When Cu6TaVSe8 (P-4m2, no. 115) is calculated with GW (G0W0@r²SCAN), the Z factor at the valence band edge is 0.72, the QP weight at the CBM is 0.68 and the theoretical E_g^SOC is 1.63 eV.
We ran GW (G0W0@r²SCAN) on SrCu3O4 (Cmmm, no. 65) and found that its Z factor at the valence band edge is 0.70 and its QP weight at the CBM is 0.65.
When scheelite-type lanthanum arsenate is calculated with GW (G0W0@r²SCAN), the Z factor at the valence band edge is 0.78 and the QP weight at the CBM is 0.81.
We ran GW (G0W0@r²SCAN) on magnesium metavanadate (MgV2O6) (C2/c, no. 15) and found that its Z factor at the valence band edge is 0.73 and its QP weight at the CBM is 0.74.